- Ba<sub>6</sub>IrAu<sub>3</sub> (#14): r²SCAN Ba-5d N(E<sub>F</sub>) per eV per Ba atom 0.58, Ir-5d N(E<sub>F</sub>) per eV per Ir atom 0.12, Au-5d N(E<sub>F</sub>) per eV per Au atom 0.021